When Cd₂SeTe [I-42d] is calculated with HSE, the volume of the conventional unit cell is 512.5 Å³ and the number of formula units Z is 4.